* ScTaO4 (Cmmm), +1% uniaxial strain along [010]: DFT-PBEsol longest Sc–neighbour distance in the first coordination sphere 2.171 Å, mean strain normal to the load axis -0.119 %